Simulation summary

At the r2SCAN meta-GGA level, AmF$_{6}$K$_{2}$ (#71) shows an energy above the convex hull of 0.0 meV atom⁻¹, a cohesive energy of 4.45 eV/atom, a theoretical density of 4.80 g/cm^3 and a formation energy E$_{f}$ calculated with spin–orbit coupling (SOC) of -3.463 eV/atom.
At the r2SCAN+rVV10 level, CeLiTe$_{2}$ (#166) shows an energy above the convex hull of 15 meV atom⁻¹, a cohesive energy of 4.26 eV/atom, a theoretical density of 5.43 g/cm^3 and a formation energy E$_{f}$ calculated with spin–orbit coupling (SOC) of -1.506 eV/atom.
At the r2SCAN+rVV10 level, Li2CaBr4 (C2/m) shows an energy above the convex hull of 21 meV atom⁻¹, a cohesive energy of 3.58 eV/atom and a theoretical density of 3.21 g/cm^3.
At the r2SCAN+rVV10 level, Fr$_{2}$GdI$_{6}$Na (#225) shows an energy above the convex hull of 2 meV atom⁻¹, a theoretical density of 5.10 g/cm^3 and a formation energy E$_{f}$ calculated with spin–orbit coupling (SOC) of -1.646 eV/atom.
According to r2SCAN+rVV10, Br$_{8}$IRe$_{3}$ (#8) has an energy above the convex hull of 0.0 meV atom⁻¹, a cohesive energy of 3.51 eV/atom, a theoretical density of 5.94 g/cm^3 and a formation energy E$_{f}$ calculated with spin–orbit coupling (SOC) of -0.379 eV/atom.
According to r2SCAN+U+rVV10, Co2KRbBr8 (P1) has an energy above the convex hull of 131 meV atom⁻¹ and a theoretical density of 3.66 g/cm^3.
According to r2SCAN meta-GGA, O$_{6}$SiTeZn (#163) has an energy above the convex hull of 62 meV atom⁻¹, a cohesive energy of 4.61 eV/atom, a theoretical density of 5.72 g/cm^3 and a formation energy E$_{f}$ calculated with spin–orbit coupling (SOC) of -1.774 eV/atom.
According to r2SCAN meta-GGA, Bi$_{2}$IrO$_{6}$Sr (#14) has an energy above the convex hull of 65 meV atom⁻¹, a cohesive energy of 4.57 eV/atom, a theoretical density of 8.90 g/cm^3 and a formation energy E$_{f}$ calculated with spin–orbit coupling (SOC) of -1.451 eV/atom.